DFT results

Formula, Space group, System, Method, Remark, Result
Ba2NdSbO6, R-3, silicon atom occupying an antimony lattice site, r²SCAN with HSE06 band edges, further charges may be stable; 4f levels left out, trap level Et − Ev (0/1−) 1.52 eV; trap depth Ec − Et (0/1−) 4.20 eV
monoclinic ZrO2, P21/c, Mg on Zr's site next to N on O's site, r²SCAN, -, trap level Et − Ev (3+/2+) 0.74 eV; trap level Et − Ev (2+/1+) 1.27 eV; trap level Et − Ev (1+/0) 1.56 eV; trap level Et − Ev (0/3−) 1.76 eV
ordered Cd0.2Zn0.8Se, R3m, "chromium atom occupying a zinc lattice site, position 3a, x/a = 0, y/b = 0, z/c = 0.8", r²SCAN with HSE06 band edges, further charges may be stable, trap level Et − Ev (1+/0) 0.54 eV; trap depth Ec − Et (1+/0) 1.37 eV; trap level Et − Ev (0/1−) 1.73 eV; trap depth Ec − Et (0/1−) 0.18 eV
1T-ZrSe2, -, zirconium self-interstitial, HSE, further charges may be stable, trap level Et − Ev (1+/0) 0.96 eV; trap depth Ec − Et (1+/0) 0.00 eV
AsP, C2/m, arsenic vacancy, HSE, -, trap level Et − Ev (0/1−) 0.07 eV; trap depth Ec − Et (0/1−) 0.20 eV
InGaZnO4, P2/m, "Si on Ga's site next to a vacancy of O, an ordered alloy", PBE0, -, trap level Et − Ev (3+/1+) 2.64 eV
Cd2Sn2AsP3, C2, "O on P's site, site 2b at 0 0.75 0.5", HSE, further charges may be stable, trap level Et − Ev (1+/1−) 0.80 eV; trap depth Ec − Et (1+/1−) 0.16 eV
Cu2CdGeSe3S, Cm, Al on Ge's site, HSE, -, trap level Et − Ev (0/1−) 0.04 eV; trap depth Ec − Et (0/1−) 0.98 eV
Li2O, Pnma, nitrogen atom occupying an oxygen lattice site, r²SCAN with HSE06 band edges, -, trap level Et − Ev (2+/1+) 0.82 eV; trap depth Ec − Et (2+/1+) 6.67 eV; trap level Et − Ev (1+/0) 1.38 eV; trap depth Ec − Et (1+/0) 6.11 eV; trap level Et − Ev (0/1−) 2.68 eV; trap depth Ec − Et (0/1−) 4.81 eV
In6TeO12, R-3, Sb on Te's site, r²SCAN with HSE06 band edges, -, trap level Et − Ev (0/1−) 0.90 eV; trap depth Ec − Et (0/1−) 1.97 eV
SrVO2(SeO3)F, Pbca, "F on O's site, site 8c at 0.05 0.02 0.37", DD-RSH-CAM, -, trap level Et − Ev (1+/0) 1.68 eV; trap depth Ec − Et (1+/0) 4.66 eV
Li3SbO4, P2/c, "fluorine atom occupying an oxygen lattice site, Wyckoff position 4g (0.26, 0.14, 0.02)", HSE, -, trap level Et − Ev (1+/1−) 3.97 eV; trap depth Ec − Et (1+/1−) 1.17 eV